DFT results

r2SCAN+SOC predicts that C22H20CuN4O6 [P-1] has an orbital moments (spins along [0.23 −0.28 1], Cu) of 0.018 μB and an orbital moments (spins along [1 −0.69 −0.09], Cu) of 0.022 μB.
HISS predicts that FrAgSnCl5F [P1] has a bulk modulus of 10 GPa.
r2SCAN+rVV10 shifted to the HSE06 gap gives bismuth pentafluoride [C2/c] a refractive index at 589 nm (along c) of 1.60, a refractive index at 589 nm (along b) of 1.68 and a refractive index at 589 nm (perpendicular to the bc plane) of 1.71.
r2SCAN+D3(BJ)-ATM predicts that CdHgZn2Se4 [R3m] has an energy of formation of -0.63 eV/atom.
r2SCAN predicts that Cu2MnSiS4 [I-42m] has a vibrational free energy (50 K) of 43 meV/atom, a vibrational free energy (100 K) of 40 meV/atom, a vibrational free energy (200 K) of 25 meV/atom, a vibrational free energy (298 K) of 0.0 meV/atom, a vibrational free energy (600 K) of -117 meV/atom and a vibrational free energy (1000 K) of -331 meV/atom.
HSE06+SOC gives hole carriers in potassium orthogermanate [P-1] (remark: The holes are so heavy that they may hop rather than move in bands, which the calculation assumes) a Seebeck coefficient at 900 K (doping 1e+18 per cm³) of 851 μV/K, a Seebeck coefficient at 900 K (doping 1e+19 per cm³) of 653 μV/K, a Seebeck coefficient at 900 K (doping 1e+20 per cm³) of 455 μV/K and a Seebeck coefficient at 900 K (doping 1e+21 per cm³) of 256 μV/K.
r2SCAN+SOC gives LaFeZnAl2 [P4/mmm] a magnetic anisotropy constant of 0.18 MJ/m³ and a magnetic anisotropy energy of 0.11 meV per magnetic atom.
PBEsol gives a neutral P-site vacancy (4-fold site) in K2P3 [Fmmm] (supercell size: 30 atoms) a net spin moment of the cell of 1 μB and a largest spin moment on one atom of 0.129 μB.
r2SCAN predicts that CuBe2GaSe4 [I-42m] has a mean Bader charge (Cu) of 0.39 e, a mean Bader charge (Be) of 1.63 e, a mean Bader charge (Ga) of 1.09 e and a mean Bader charge (Se) of -1.19 e.
r2SCAN+rVV10 with HSE06 band edges gives GaBO3(10-14) [R-3c] on top of SrGeO3(10-1) [C2/c] a valence offset (film less substrate) of -0.85 eV and a conduction offset (film less substrate) of 0.19 eV.
r2SCAN gives Hf3Ni4Sb2As2 [I-42m] (300 K) a lattice thermal conductivity within one 100 nm grain (a) of 3.9 W/(m K), a lattice thermal conductivity within one 100 nm grain (b) of 3.9 W/(m K) and a lattice thermal conductivity within one 100 nm grain (c) of 3.4 W/(m K).
r2SCAN predicts that BaIn2P2 [P63/mmc] has an electronic permittivity by r2SCAN of 10.89.
r2SCAN+U gives Ca3Mg2V3O12 [I4_1/acd] an energy above hull of 0.0 meV/atom and a density of 3.56 g/cm³.
r2SCAN gives a (0001)-oriented surface of Sr2In7 [P-3m1] a surface energy of 0.62 J/m2.
r2SCAN gives SrIn3Sn [Cmcm] a unscreened plasma energy of free electrons of 5.00 eV, a least unscreened plasma energy over polarisations of 2.41 eV, a lowest plasmon of 11.03 eV, a sunlight absorbed by an opaque piece of 36 %, a daylight through a 10 nm film of 15 % and a width of hyperbolic range of 0.19 eV.
PBEsol predicts that La2Pd2SiAs [P-6m2] (under 2 GPa pressure) has a lowest optical phonon at the zone centre (negative if imaginary) of 16.29 cm⁻¹.